Calculated properties

formula, symmetry, functional, volume per atom [Å³ per atom]
Mo2AlB2, "P4/mbm, tetragonal", DFT (r2SCAN), 10.8